{"formula": "hexagonal Sb2Se3", "sg": "P63mc", "xc": "r2SCAN+rVV10", "unit cell volume [Å³]": 356.8, "number of atoms in the cell": 10}
{"formula": "defect chalcopyrite CdGa2S4", "xc": "r2SCAN+D3", "unit cell volume [Å³]": 313.0, "number of atoms in the cell": 14}
{"formula": "monoclinic GaSbS3", "sg": "P21/c", "xc": "r2SCAN+rVV10", "unit cell volume (Z = 4) [Å³]": 484.4, "volume per atom [Å³]": 24.22}
{"formula": "Ti2V2C3", "sg": "C2/c", "xc": "r²SCAN", "unit cell volume [Å³]": 302.1, "number of formula units Z": 4, "volume per atom [Å³]": 10.79}
{"formula": "orthorhombic V3C2", "sg": "Pnma", "xc": "MACE-MPA-0 (machine-learned potential)", "unit cell volume [Å³]": 195.0, "number of formula units Z": 4, "volume per atom [Å³]": 9.749}
{"formula": "monoclinic MgPbCdZnTe4", "sg": "P2/m", "xc": "GGA-PBEsol", "unit cell volume [Å³]": 220.1, "number of atoms in the cell": 8}
{"formula": "monoclinic Zr8Ge8Sb3AsTe4", "sg": "Pm", "xc": "r²SCAN", "unit cell volume [Å³]": 509.8, "number of atoms in the cell": 24}
{"formula": "PbHfO2S", "sg": "P4/mmm", "xc": "GGA-PBEsol", "unit cell volume [Å³]": 85.60, "number of formula units Z": 1}